## InTiO (P1)
r2SCAN meta-GGA results
total magnetic moment: 0.01 μB/formula unit

## AlVO4 (aluminium vanadate) (F-43m)
r2SCAN meta-GGA results
total spin moment per formula unit: 0.00 μB